crystal  symmetry  method  result
Y2Ge3  P4/mbm  r2SCAN  mean atoms-in-molecules (AIM) basin volume for Y 16.4 Å^3; mean atoms-in-molecules (AIM) basin volume for Ge 25.5 Å^3
La6RuTe5  C2/m  r2SCAN+rVV10  mean atoms-in-molecules (AIM) basin volume for La 24.6 Å^3; mean atoms-in-molecules (AIM) basin volume for Ru 35.9 Å^3; mean atoms-in-molecules (AIM) basin volume for Te 43.4 Å^3
TlCu7S4  P4/n  r2SCAN  mean atoms-in-molecules (AIM) basin volume for Tl 27.4 Å^3; mean atoms-in-molecules (AIM) basin volume for Cu 12.7 Å^3; mean atoms-in-molecules (AIM) basin volume for S 20.3 Å^3
Ta2W4Mo  R-3m  r2SCAN  mean atoms-in-molecules (AIM) basin volume for Ta 14.6 Å^3; mean atoms-in-molecules (AIM) basin volume for W 17.2 Å^3; mean atoms-in-molecules (AIM) basin volume for Mo 16.5 Å^3
TlYBr4  C2/m  r2SCAN+rVV10  mean atoms-in-molecules (AIM) basin volume for Tl 33.1 Å^3; mean atoms-in-molecules (AIM) basin volume for Y 14.8 Å^3; mean atoms-in-molecules (AIM) basin volume for Br 38.7 Å^3
ordered SrIn0.5Al0.5  P4/mmm  r2SCAN  mean atoms-in-molecules (AIM) basin volume for Sr 21.7 Å^3; mean atoms-in-molecules (AIM) basin volume for In 43.9 Å^3; mean atoms-in-molecules (AIM) basin volume for Al 41.3 Å^3
RbYHgBr6  P-31c  r2SCAN+rVV10  mean atoms-in-molecules (AIM) basin volume for Rb 29.7 Å^3; mean atoms-in-molecules (AIM) basin volume for Y 14.8 Å^3; mean atoms-in-molecules (AIM) basin volume for Hg 21.2 Å^3; mean atoms-in-molecules (AIM) basin volume for Br 42.0 Å^3
WPd3Pt4  I4/mmm  r2SCAN  mean atoms-in-molecules (AIM) basin volume for W 12.5 Å^3; mean atoms-in-molecules (AIM) basin volume for Pd 14.3 Å^3; mean atoms-in-molecules (AIM) basin volume for Pt 16.5 Å^3
Sr2Ir3In5  Cmc21  r2SCAN  mean atoms-in-molecules (AIM) basin volume for Sr 17.8 Å^3; mean atoms-in-molecules (AIM) basin volume for Ir 27.8 Å^3; mean atoms-in-molecules (AIM) basin volume for In 21.4 Å^3
TiV4Mo3  P4/mmm  r2SCAN  mean atoms-in-molecules (AIM) basin volume for Ti 11.0 Å^3; mean atoms-in-molecules (AIM) basin volume for V 11.9 Å^3; mean atoms-in-molecules (AIM) basin volume for Mo 19.2 Å^3
Ba2Sr3CaS6  C2/m  r2SCAN+rVV10  mean atoms-in-molecules (AIM) basin volume for Ba 26.3 Å^3; mean atoms-in-molecules (AIM) basin volume for Sr 19.2 Å^3; mean atoms-in-molecules (AIM) basin volume for Ca 14.6 Å^3; mean atoms-in-molecules (AIM) basin volume for S 35.9 Å^3
KNiPO4·H2O  Pmn21  r2SCAN+U  mean atoms-in-molecules (AIM) basin volume for K 19.5 Å^3; mean atoms-in-molecules (AIM) basin volume for Ni 8.9 Å^3; mean atoms-in-molecules (AIM) basin volume for H 1.6 Å^3; mean atoms-in-molecules (AIM) basin volume for P 2.8 Å^3; mean atoms-in-molecules (AIM) basin volume for O 14.6 Å^3
burnsite (KCu7CdO2(SeO3)2Cl9)  -  r2SCAN+U  mean atoms-in-molecules (AIM) basin volume for K 21.9 Å^3; mean atoms-in-molecules (AIM) basin volume for Cu 10.1 Å^3; mean atoms-in-molecules (AIM) basin volume for Cd 15.8 Å^3; mean atoms-in-molecules (AIM) basin volume for O 12.8 Å^3; mean atoms-in-molecules (AIM) basin volume for Se 17.5 Å^3; mean atoms-in-molecules (AIM) basin volume for Cl 29.5 Å^3
Sr3Pt4Ge2  C2/m  r2SCAN  mean atoms-in-molecules (AIM) basin volume for Sr 19.0 Å^3; mean atoms-in-molecules (AIM) basin volume for Pt 28.7 Å^3; mean atoms-in-molecules (AIM) basin volume for Ge 19.0 Å^3
SrBi2B4O10  P-1  r2SCAN  mean atoms-in-molecules (AIM) basin volume for Sr 16.6 Å^3; mean atoms-in-molecules (AIM) basin volume for Bi 19.3 Å^3; mean atoms-in-molecules (AIM) basin volume for B 1.5 Å^3; mean atoms-in-molecules (AIM) basin volume for O 14.9 Å^3
TlMnVF6  C2  r2SCAN+U  mean atoms-in-molecules (AIM) basin volume for Tl 32.1 Å^3; mean atoms-in-molecules (AIM) basin volume for Mn 10.4 Å^3; mean atoms-in-molecules (AIM) basin volume for V 7.9 Å^3; mean atoms-in-molecules (AIM) basin volume for F 16.2 Å^3
C19H17BrO2  P21  r2SCAN+rVV10  mean atoms-in-molecules (AIM) basin volume for C 10.3 Å^3; mean atoms-in-molecules (AIM) basin volume for H 6.7 Å^3; mean atoms-in-molecules (AIM) basin volume for O 16.4 Å^3; mean atoms-in-molecules (AIM) basin volume for Br 37.0 Å^3
Ba2Sr2Au  P4/mmm  r2SCAN  mean atoms-in-molecules (AIM) basin volume for Ba 54.1 Å^3; mean atoms-in-molecules (AIM) basin volume for Sr 43.7 Å^3; mean atoms-in-molecules (AIM) basin volume for Au 61.2 Å^3
KPrP4O12  P21  r2SCAN  mean atoms-in-molecules (AIM) basin volume for K 20.1 Å^3; mean atoms-in-molecules (AIM) basin volume for Pr 16.7 Å^3; mean atoms-in-molecules (AIM) basin volume for P 2.9 Å^3; mean atoms-in-molecules (AIM) basin volume for O 16.7 Å^3
KNdS2  R-3m  r2SCAN+rVV10  mean atoms-in-molecules (AIM) basin volume for K 21.0 Å^3; mean atoms-in-molecules (AIM) basin volume for Nd 19.2 Å^3; mean atoms-in-molecules (AIM) basin volume for S 34.8 Å^3
LiBaLaS3  Pnma  r2SCAN  mean atoms-in-molecules (AIM) basin volume for Li 3.3 Å^3; mean atoms-in-molecules (AIM) basin volume for Ba 26.4 Å^3; mean atoms-in-molecules (AIM) basin volume for La 21.3 Å^3; mean atoms-in-molecules (AIM) basin volume for S 31.6 Å^3
Rh(SO4)F  P-1  r2SCAN  mean atoms-in-molecules (AIM) basin volume for Rh 11.9 Å^3; mean atoms-in-molecules (AIM) basin volume for S 3.4 Å^3; mean atoms-in-molecules (AIM) basin volume for O 13.6 Å^3; mean atoms-in-molecules (AIM) basin volume for F 12.2 Å^3
CsGd2CuTeS3  Cmcm  r2SCAN+rVV10  mean atoms-in-molecules (AIM) basin volume for Cs 34.2 Å^3; mean atoms-in-molecules (AIM) basin volume for Gd 17.2 Å^3; mean atoms-in-molecules (AIM) basin volume for Cu 14.0 Å^3; mean atoms-in-molecules (AIM) basin volume for Te 45.6 Å^3; mean atoms-in-molecules (AIM) basin volume for S 28.3 Å^3
LaMgBi2  P4/nmm  r2SCAN+rVV10  mean atoms-in-molecules (AIM) basin volume for La 25.5 Å^3; mean atoms-in-molecules (AIM) basin volume for Mg 8.4 Å^3; mean atoms-in-molecules (AIM) basin volume for Bi 42.6 Å^3